formula, space group, system, theory, remark, result
Mg5Pt, Cmcm, -, r²SCAN, -, Drude plasma frequency 5.60 eV; √⟨v_F²⟩ 8.38 ×10⁵ m/s; bulk resistivity × electron mean free path 13.9 ×10⁻¹⁶ Ω m²; min. plasma freq. 5.21 eV; maximum plasma energy ħω_p 6.19 eV; ρλ product along the best axis 11.7 ×10⁻¹⁶ Ω m²
La₂ZrN₂S₂, I4/mmm, -, r²SCAN, -, absolute value of eQV_zz/h at the zirconium nucleus 111 MHz; highest-frequency Zr NQR line 33.3 MHz; principal EFG component Vzz at the N site -4.57 ×10²¹ V/m²; η of the EFG at N 0.33; absolute value of eQV_zz/h at the nitrogen nucleus 2.26 MHz; highest-frequency N NQR line 1.88 MHz
MnCr₃V₄O₁₆, P2/m, -, r²SCAN+U, -, maximum on-site magnetic moment 3.39 Bohr magnetons; magnetic polarization J 0.04 T; energy gain of the FM state over the most stable alternative spin configuration -9 meV per magnetic atom
CsNiPdF₅, Imma, -, r²SCAN+U, -, compression modulus 49 GPa
(001)-oriented Bi₄Se₃S₃ surface, Pmc2₁, -, r²SCAN+rVV10, -, surface energy γ 0.29 J m-2
cubic BaSnO₃, -, O monovacancy (VO), r²SCAN with HSE06 band edges, further charges may be stable, (+2/+1) level relative to the valence band maximum 2.32 eV; (+2/+1) level's depth below the conduction band minimum 0.19 eV; (+1/0) level relative to the valence band maximum 2.47 eV; (+1/0) level's depth below the conduction band minimum 0.04 eV
ZnGa₂GeN₄, Pmn2₁, -, "the study of doping limits (r²SCAN, against HSE06's band edges)", -, "Fermi-level limit for hole doping, measured upward from the top of the valence band 1.79 eV; n-type Fermi-level pinning position below the conduction band edge 0.46 eV; larger of the n-type and p-type doping limits 1.79 eV"
TiMoC2, R3m, -, r²SCAN, -, Im ε_inter at ħω = 0.5 eV 6.9; Im ε_inter at ħω = 0.75 eV 7.0; Im ε_inter at ħω = 1 eV 6.7; Im ε_inter at ħω = 1.25 eV 6.4; Im ε_inter at ħω = 1.5 eV 8.6; Im ε_inter at ħω = 2 eV 40
Ti₂WP₂, P4/mbm, -, r²SCAN, -, Re εr at 633 nm wavelength -6.0; imaginary permittivity ε″ at 633 nm 20
Ba8AgAs5, I-4, -, r²SCAN+rVV10, -, band gap pressure coefficient -29.7 meV/GPa; calculated ∂Eg/∂(ln V) 0.93 eV; calculated slope of the minimum direct gap vs. ln(V/V0) 0.84 eV; bulk modulus of elasticity 31.4 GPa
RhSi on BeTe(110), -, -, r²SCAN, -, interface energy E_int 1.51 J m-2
Cs₈AgAuBr₆, Immm, -, MS-B86bl, doubtful, electron band mass 0.67 mₑ
Mg₂MnHfO₆, R3, at T = 300 K, r²SCAN+U, -, phonon frequency below which 50% of the heat is carried 68 cm-1; phonon frequency below which 90% of the heat is carried 190 cm-1
Y5AgS8, I-4, -, HSE, -, ion-clamped dielectric constant 7.15; refractive index 2.67; n_max − n_min 0.012; sub-gap reflectivity R 0.208; electronic contribution to the polarizability 46.7 Å³ per formula unit
CuSi₂P₃, Imm2, at 6 gigapascals, SOGGA, -, average volume per atom 16.7 Å³ per atom
Ba₃InS₄Cl, I4/mcm, -, r²SCAN+rVV10, -, compression modulus 44 GPa